Computed values

trigonal Sr$_4$FeRh$_2$O$_9$ [P321] | r2SCAN+U | mean Bader charge (Sr): 1.62 e | mean Bader charge (Fe): 1.78 e | mean Bader charge (Rh): 1.37 e | mean Bader charge (O): -1.22 e
rhombohedral Au$_2$In$_3$Sn [R3m] | DFT-r2SCAN | mean Bader charge (Au): -1.08 e | mean Bader charge (In): 0.56 e | mean Bader charge (Sn): 0.47 e